First-principles data

| Formula | Space group | System | Functional | Result |
|---|---|---|---|---|
| YbCuBi | P63mc, #186 | - | r²SCAN | plasma energy in r2SCAN 1.78 eV; resistivity at 300 K of a square wire 8 nm wide in r2SCAN 77.6 μΩ cm; phonon-limited resistivity at 77 K by Ziman's formula 7.02 μΩ cm; rise of the phonon-limited resistivity with temperature at 300 K in r2SCAN 0.341 % per K; Drude lifetime of the electrons at 300 K in r2SCAN 48.1 fs; ratio of the highest to the lowest resistivity by direction in r2SCAN 2.2 |
| L10 TiAl | - | -1% uniaxial strain along [110] | LDA | density of states within about 0.2 eV of the Fermi level 0.886 states/eV per atom; mean Fermi velocity 3.798 10⁵ m/s; Drude plasma energy (mean over directions) 5.076 eV; resistivity times mean free path, ρλ (mean over directions) 8.313 10⁻¹⁶ Ω m²; energy relative to the unstrained cell 0.458 meV/atom; uniaxial stress, positive in tension -0.903 GPa |
| CoCuAl3 | P3m1, #156 | - | GGA-PBEsol | lowest optical phonon at the zone centre (negative if imaginary) 182.8 cm⁻¹; resistivity from phonons at 300 K (in the basal plane) 5.766 μΩ cm; resistivity from phonons at 300 K (along c) 9.325 μΩ cm; electron-phonon coupling constant λ 0.134; electrons' mean free path at 300 K 25.25 nm |
| SiAsCl | Pmn21, #31 | - | rev-vdW-DF2 | density 3.08 g/cm³; energy above competing phases 40 meV/atom |